When Heusler Ni2MnSn (space group Fm-3m) is calculated with DFT-PBE, the magnetic moment is 4.10 μB per formula unit. When orthorhombic CdAs₂ (space group Pna2₁) is calculated with DFT-r2SCAN, the magnetic moment is 0.00 μB per formula unit. When cubic YThRh₆H₂ (space group Fm3̄m) is calculated with DFT-r2SCAN, the total magnetic moment per formula unit is 0.00 μB. When orthorhombic AgBSe₂ (space group Pna2₁) is calculated with DFT-r2SCAN, the total magnetic moment per formula unit is 0.00 μ_B. When monoclinic MnFe₃Ni₄ (space group P2/m) is calculated with LAK (remark: another spin order may be lower), the magnetic moment is 14.61 μB/formula unit. When CdBeSe2 (space group I-42d) is calculated with DFT-HSE06, the magnetic moment is 0.00 μB per formula unit. When cubic VPt (space group Pm3̄m) is calculated with r²SCAN+SOC, the net moment per formula unit is 2.54 μB. When rhombohedral Ni₂Cu₃ (space group R3̄m) is calculated with DFT-PBEsol, the magnetic moment per formula unit is 0.30 μB. We ran DFT-r2SCAN on NiAs-type RhTe and found that its net moment is 0.00 μB/formula unit. When monoclinic RbKSi₆As₆ (space group Pm) is calculated with r²SCAN+rVV10, the total spin moment is 0.00 μB/formula unit. We ran DFT-PBE on monoclinic YW₂B₂ (space group C2/c) and found that its net moment per formula unit is 0.00 μB. When orthorhombic BaTh₂Se₆ (space group Immm) is calculated with r²SCAN+rVV10, the total spin moment is 0.00 μB per formula unit. We ran rMS-RPBEl on hexagonal SrTi₂HfO₆ (space group P6̄m2) (remark: another spin order may be lower) and found that its magnetic moment per formula unit is 1.78 μB. When tetragonal Fe₃Ir (space group P4/mmm) is calculated with OFR2, the total magnetic moment is 9.0 μB/formula unit. We ran r²SCAN+rVV10 on monoclinic Co₂Au₂Se₅ (space group P2/m) and found that its net magnetic moment is 0.00 μB/formula unit. We ran DFT-r2SCAN on tetragonal LuScRh₈B₈ (space group P4̄m2) and found that its total magnetization is 0.00 μB per formula unit. We ran DFT-HSE06 on trigonal Sr₃Ga₃Ge₂NbO₁₄ (space group P321) and found that its total magnetization is 0.00 μB per formula unit. We ran DFT-r2SCAN on orthorhombic RuIr₂ (space group Immm) and found that its magnetic moment is 0.00 μB per formula unit. When tetragonal HfTi₄In₅ (space group P4/mmm) is calculated with DFT-r2SCAN, the magnetic moment is 0.00 μB/formula unit. When orthorhombic Ni₈PdPt₃Ir₄O₃₂ (space group Pmm2) is calculated with DFT-r2SCAN, the net magnetic moment is 0.23 μB/formula unit. When rhombohedral Y₆UO₁₂ (space group R3̄) is calculated with DFT-r2SCAN, the total spin moment per formula unit is 0.00 μB. When tetragonal Fe₃Rh₅ (space group P4/mmm) is calculated with DFT-PBEsol (remark: other calculations of this phase find no net moment), the total magnetic moment is 6.82 μB per formula unit. We ran r²SCANh on Ag14In6Ga7IrO28 (space group P-3) and found that its magnetic moment per formula unit is 0.00 μB. We ran r²SCAN+U on triclinic NaNi₃F₁₂ (space group P1̄) and found that its total spin moment is 1.00 μB/formula unit.